Calculated properties

At the r2SCAN+rVV10 level, Co2RuSb4 [Pc] shows a total magnetic moment of 0.00 μB/formula unit.
According to r²SCAN, Fe₇Pt [I4/mmm] (remark: another spin order may be lower) has a total magnetic moment of 19.83 μB/formula unit.
According to HSE, TaMoCo₃Cu [R3m] (remark: another spin order may be lower) has a magnetic moment of 7.99 μB/formula unit.
At the r²SCAN level, NaNi₃AlO₅ [P2₁/m] shows a magnetic moment of 0.00 μB/formula unit.
According to r²SCAN, corundum-type cobalt sesquioxide has a magnetic moment of 0.00 μB/formula unit.
According to rVV10, Ru₂Co₂Ni [I4mm] (remark: doubtful; another spin order may be lower) has a total magnetic moment of 1.27 μB/formula unit.
According to r²SCAN, FrDy₂AlO₅ [I4/mcm] (remark: 4f moments left out) has a total spin moment per formula unit of 0.00 μB.
According to r2SCAN+U, BaV4O11 [Cmc21] has a net moment per formula unit of 0.00 μB.
At the r2SCAN+rVV10 level, Cr₂Si [Pmmn] shows a net magnetic moment per formula unit of 0.00 μB.
At the r2SCAN+U level, NiMoO₄ (nickel(II) molybdate) [Cmcm] shows a total magnetic moment of 0.00 μB per formula unit.
According to r²SCAN, MgTiVB2N2 [R3m] (remark: the magnetic order is undecided) has a magnetic moment of 0.00 μB per formula unit.
According to r²SCAN, hexagonal InFeO₃ [P6₃/mmc] (remark: not the ground state) has a net moment of 5.00 μB per formula unit.
According to BLYP, Fe₄Co [R3̄m] has a total spin moment of 11.77 μB per formula unit.
According to vdW-DF-C09, MnCo₂Fe₃ [P3̄m1] has a total magnetic moment per formula unit of 12.09 μB.
At the r²SCAN level, CrP2 [Cmc21] shows a magnetic moment of 0.00 μB/formula unit.
According to r2SCAN+rVV10, FeAlCl₆ [R3] has a net moment of 0.00 μB/formula unit.